Simulation summary

DFT-r2SCAN gives Al7Ru5Zr6 (P6_3/mcm) a colour CIELAB (L*) of 79, a colour CIELAB (a*) of 1, a colour CIELAB (b*) of 4 and a colour CIELAB (C*) of 5.

DFT-r2SCAN gives La2Ni4SnP3 (P-4m2) a colour CIELAB (L*) of 73, a colour CIELAB (a*) of 1, a colour CIELAB (b*) of 3 and a colour CIELAB (C*) of 3.